DFT results

LaN4NbSr2 (Pmn2_1) was studied in DFT-r2SCAN, where its electrons per atom (filled shells, La 5d) equals 1.7, its band centre from the valence band top (filled shells, La 5d) equals -2.04 eV, its electrons per atom (filled shells, La 4f) equals 0.2, its band centre from the valence band top (filled shells, La 4f) equals -1.31 eV, its electrons per atom (filled shells, Nb 4d) equals 3.3 and its band centre from the valence band top (filled shells, Nb 4d) equals -2.50 eV. CaNi4B4 (P42/n) was studied in DFT-r2SCAN, where its elastic constant (C16) equals 22.3 GPa. Within DFT-r2SCAN, HfS2Sn (R-3m) is found to have a shear modulus of 21.0 GPa, a Young's modulus of 55.9 GPa, a Poisson ratio of 0.33, a density of 6.32 g/cm³, a hydrostatic bulk modulus of 54.9 GPa and a universal anisotropy index of 6.6. Pb5S6Sn (P2/m) was studied in DFT-PBEsol, where its energy of formation equals -0.53 eV/atom. Within r²SCAN+rVV10, As3La8Sb3 (C2) is found to have a states at the Fermi level of 0.96 per eV per atom. F6RbTc (R-3m) was studied in DFT-r2SCAN, where its net moment equals 0.25 μB/atom. Within r²SCAN+rVV10 shifted to the HSE06 gap, O7P4S (P-1) is found to have a refractive index at 589 nm (at 42° from a) of 1.71, a refractive index at 589 nm (at 31° from b) of 1.78 and a refractive index at 589 nm (at 25° from c) of 1.91. Within r²SCAN+U, MgNiPtO4 (Imma) is found to have a net moment of 0.00 μB/atom. C20H30Cl2O2P2Pt (P-1) was studied in r²SCAN+rVV10, where its hole mass (along a) equals 4.2 m_e. C2CeNi (Amm2) was studied in DFT-PBE, where its elastic constant C33 equals 228 GPa, its elastic constant C44 equals 104 GPa and its elastic constant C66 equals 62.9 GPa. Within r²SCAN+rVV10, NiIn2SnTe (P4/mmm) is found to have a band centre from the Fermi level (filled shells, Te 5p) of -2.00 eV. Within DFT-r2SCAN, BC2La2 (I4/mmm) is found to have a permittivity at 633 nm (ε1) of 1.7 and a permittivity at 633 nm (ε2) of 3.9. NaTaxNb1−xO3 (x = 0.25)/AgTaO3 on AgTaO3(001) was studied in a dielectric-dependent hybrid + spin-orbit coupling (remark: this method failed a lab check: barrier for electrons), where its electron barrier from the first layer into the second equals 0.483 eV. Ca3P4Si2 (P2_1/c) (evaluated at temperature T = 600 K) was studied in DFT-r2SCAN, where its lattice thermal conductivity (a) equals 3.1 W/(m K), its lattice thermal conductivity (b) equals 3.0 W/(m K) and its lattice thermal conductivity (c) equals 3.6 W/(m K). LiCoO2(10-14) (R-3m) with a PbClF(001) (P4/nmm) overlayer was studied in r²SCAN+rVV10 with HSE06 band edges, where its valence offset (film less substrate) equals -1.83 eV. Br2IRb (R-3m) was studied in DFT-r2SCAN, where its energy of formation equals -1.19 eV/atom. CuPd12Y4 (Im-3m) was studied in DFT-r2SCAN, where its reflectance (450 nm) equals 54 %, its reflectance (550 nm) equals 56 %, its reflectance (633 nm) equals 52 % and its reflectance (650 nm) equals 53 %. NbIr3 (Pm-3m) was studied in DFT-r2SCAN, where its states at Fermi level with spin-orbit coupling equals 0.32 per eV per atom and its cohesive energy with spin-orbit coupling equals 7.05 eV/atom. Ge in dilute solid solution in C49 Si2Ti was studied in DFT-r2SCAN (remark: it replaces Si), where its heat of solution at saturation equals 0.27 eV and its change of volume equals 2.5 Å³ per solute atom. CHf3Zn3 (Fd-3m) was studied in DFT-r2SCAN, where its reflectance (450 nm) equals 48 %, its reflectance (550 nm) equals 51 %, its reflectance (633 nm) equals 54 % and its reflectance (650 nm) equals 55 %. Within DFT-HSE06, elpasolite Cl6Cs2GdK is found to have a calculated band gap of 6.47 eV. NaO4PV (I-4) (keeping the NaBVO4 lattice) was studied in DFT-r2SCAN (remark: doubtful: the run may have ended in a false, metastable or unconverged electronic or spin state), where its density of states within about 0.2 eV of the Fermi level equals 0.595 states/eV per atom and its spin polarisation near the Fermi level equals 100 %. Within r²SCAN+rVV10 shifted to the HSE06 gap, AuCa2P (R3m) is found to have a refractive index at 589 nm (across c) of 2.95 and a refractive index at 589 nm (along c) of 3.30. GdInNi (P-62m) was studied in DFT-r2SCAN, where its plasma frequency equals 3.68 eV, its rms Fermi velocity equals 4.40 ×10⁵ m/s, its resistivity times mean free path equals 17.4 ×10⁻¹⁶ Ω m², its lowest plasma frequency equals 3.10 eV, its highest plasma frequency equals 4.62 eV and its resistivity times mean free path along best axis equals 10.8 ×10⁻¹⁶ Ω m². Br4Cl2CrRb2 (Cmme) was studied in DFT-HSE06, where its calculated least direct gap equals 0.31 eV. Within DFT-r2SCAN, zinc blende AlAs (F-43m) (remark: signs depend on the cell's orientation) is found to have a piezoelectric strain coefficient (d14) of -1.2 pC/N. Within DFT-PBEsol, AlGa3Ge2Rb4Si2 (Imm2) (uniaxial strain ∥ [001]: +2.4%, transverse dimensions constant) (remark: without LO-TO splitting) is found to have a top optical phonon of 411 cm-1. AgMgGaSe3 (Cm) was studied in DFT-HSE06, where its calculated least direct gap equals 1.36 eV and its calculated band gap with spin-orbit coupling equals 1.30 eV. Within r²SCAN+rVV10 with HSE06 band edges, Fm-3m ZrN(100) on Fm-3m NaF(100), fit 2 (remark: this method failed a lab check: a barrier's change between two metals on one substrate) is found to have an electron barrier of 1.35 eV and a hole barrier of 7.48 eV. Within Boltzmann equation in r²SCAN, Ra2IrO5 (Pnma) is found to have a share of the lattice thermal conductivity that is tunnelling between modes at 300 K by the Boltzmann equation in r2SCAN of 13.60 % and a mean width of the phonons, as a share of their frequency, in r2SCAN at 300 K of 2.6 %. c-N4Zr3 (I-43d) was studied in DFT-r2SCAN, where its bulk over shear modulus equals 1.77, its longitudinal sound speed equals 6.95 km/s, its transverse sound speed equals 3.95 km/s, its mean sound speed equals 4.39 km/s, its Debye temperature equals 586 K and its minimum lattice thermal conductivity equals 1.7 W/(m K). AlSbTeZn (R3m) was studied in HSEsol (remark: without LO-TO splitting), where its top optical phonon equals 330 cm-1.